{"formula": "ZrSi2(001) (Cmcm) deposited on TiO2(112) (I41/amd)", "xc": "r²SCAN+rVV10 with HSE06 band edges", "remark": "this method failed a lab check: a barrier's change between two metals on one substrate", "electron barrier [eV]": 0.141, "hole barrier [eV]": 3.45}
{"formula": "C10H14CuN2O7S2", "sg": "P-1", "xc": "r²SCAN+rVV10", "formation energy [eV/atom]": -0.47}
{"formula": "GaPSSe3", "sg": "P1", "case": "(001) in-plane biaxial strain of +1%", "xc": "GLLB-SC", "calculated smallest direct gap [eV]": 3.346}
{"formula": "Nb3Co", "sg": "P4/mmm", "case": "fixed Nb3Ru cell", "xc": "r2SCAN", "mean distance to the nearest neighbour [Å]": 2.788, "mean distance from the Co site to its 8 nearest neighbours [Å]": 2.788}
{"formula": "Sr2NiNbO6", "sg": "Fm-3m", "xc": "r2SCAN", "remark": "the magnetic order is undecided", "magnetic moment [μB/atom]": 0.00}
{"formula": "Rb2SO2F4", "sg": "I4/mmm", "xc": "PBEsol", "lowest optical phonon at the zone centre (negative if imaginary) [cm⁻¹]": 72.98, "mean electronic relative permittivity": 2.185, "long-wavelength refractive index (mean over directions)": 1.478, "birefringence (extraordinary less ordinary index)": 0.004}
{"formula": "amorphous Hf62Y20Mg18 oxynitride with 30% N", "xc": "r²SCAN+rVV10", "remark": "a learned potential made the glass", "density [g/cm³]": 7.98}
{"formula": "HgCdS2", "sg": "I-42d", "xc": "r²SCAN+rVV10 and r²SCAN", "elastic constant (C11) [GPa]": 72.5, "elastic constant (C12) [GPa]": 57.6, "elastic constant (C13) [GPa]": 57.8, "elastic constant (C33) [GPa]": 73.3, "elastic constant (C44) [GPa]": 22.5, "elastic constant (C66) [GPa]": 22.1}
{"formula": "CsDy(C2O4)(SO4)·H2O", "sg": "P21/c", "xc": "r²SCAN+rVV10", "nearest neighbours (H–O) [Å]": 0.98, "nearest neighbours (C–O) [Å]": 1.25, "nearest neighbours (S–O) [Å]": 1.46, "nearest neighbours (Dy–O) [Å]": 2.26, "nearest neighbours (Cs–O) [Å]": 2.98}
{"formula": "Cu3Sn", "sg": "Cmcm", "xc": "r2SCAN", "rms displacement at 298 K (Cu, a) [Å]": 0.107, "rms displacement at 298 K (Cu, b) [Å]": 0.112, "rms displacement at 298 K (Cu, c) [Å]": 0.091, "rms displacement at 298 K (Sn, a) [Å]": 0.081, "rms displacement at 298 K (Sn, b) [Å]": 0.087, "rms displacement at 298 K (Sn, c) [Å]": 0.087}
{"formula": "SmRh3Si2", "sg": "P6/mmm", "xc": "r2SCAN", "mean Bader basin volume (Sm) [Å³]": 17.8, "mean Bader basin volume (Rh) [Å³]": 18.5, "mean Bader basin volume (Si) [Å³]": 11.7}
{"formula": "spodiosite-type Ca2CrO4Cl", "xc": "r²SCAN+U", "mean phonon frequency (Ca) [cm-1]": 194, "mean phonon frequency (Cr) [cm-1]": 397, "mean phonon frequency (Cl) [cm-1]": 150, "mean phonon frequency (O) [cm-1]": 429}
{"formula": "SrYGa4", "sg": "I-4m2", "xc": "r2SCAN", "electrons per atom (filled shells, Y 4d)": 1.9, "band centre from the Fermi level (filled shells, Y 4d) [eV]": -1.85, "electrons per atom (filled shells, Ga 4s)": 1.1, "band centre from the Fermi level (filled shells, Ga 4s) [eV]": -6.79, "electrons per atom (filled shells, Ga 4p)": 2.5, "band centre from the Fermi level (filled shells, Ga 4p) [eV]": -2.48}
{"formula": "BaCuSi", "sg": "P213", "xc": "r2SCAN", "interband ε2 (3 eV)": 9.9, "interband ε2 (5 eV)": 5.9}
{"formula": "Cu4SnSb", "sg": "F-43m", "xc": "r2SCAN", "reflectance (450 nm) [%]": 68, "reflectance (550 nm) [%]": 72, "reflectance (633 nm) [%]": 71, "reflectance (650 nm) [%]": 70}
{"formula": "BiCrBPTe6", "sg": "R3", "xc": "r²SCAN+rVV10", "calculated band gap [eV]": 0.96}
{"formula": "LaPdSb2", "sg": "P4/nmm", "xc": "PBEsol with spin–orbit coupling", "superconducting gap [meV]": 1.1, "gap spread [%]": 59, "London penetration depth [nm]": 89, "coherence length [nm]": 29, "Sommerfeld coefficient with phonon enhancement [mJ/(K² mol of formula units)]": 18, "states of both spins at Fermi level [per eV per atom]": 0.77}
{"formula": "CaZn2O3", "sg": "Immm", "xc": "rigid-ion Morse (force field)", "lowest optical phonon at the zone centre (negative if imaginary) [cm⁻¹]": -52.23}
{"formula": "Mg5GaSn4", "sg": "P4/mmm", "xc": "r2SCAN", "resistivity times mean free path along worst axis [×10⁻¹⁶ Ω m²]": 14.7}
{"formula": "HgGe2S2", "sg": "R-3m", "xc": "HSE06", "calculated band gap [eV]": 0.61}
{"formula": "AgCuCdGeSe4", "sg": "I-4", "case": "at 300 K", "xc": "r²SCAN+rVV10", "lattice thermal conductivity (a) [W/(m K)]": 1.1, "lattice thermal conductivity (b) [W/(m K)]": 1.1, "lattice thermal conductivity (c) [W/(m K)]": 0.92}
{"formula": "rorisite (CaClF)", "sg": "P4/nmm", "case": "at 600 K", "xc": "r2SCAN", "median speed (heat carriers along the worst direction) [km/s]": 1.8, "median lifetime (heat carriers along the worst direction) [ps]": 0.99}
{"formula": "La3Zn2Ga9", "sg": "Immm", "xc": "r2SCAN", "plasma frequency [eV]": 3.93, "rms Fermi velocity [×10⁵ m/s]": 6.41, "resistivity times mean free path [×10⁻¹⁶ Ω m²]": 22.6, "lowest plasma frequency [eV]": 3.81, "highest plasma frequency [eV]": 4.09, "resistivity times mean free path along best axis [×10⁻¹⁶ Ω m²]": 19.9}
{"formula": "cubic RbNiF3", "sg": "Pm-3m", "case": "(210) surface, ending in 0.5 F (out of NiF2) over RbF0.5 (out of RbF) and NiF2, from the bulk band edges", "xc": "HSE06", "surface ionization energy [eV]": 7.60}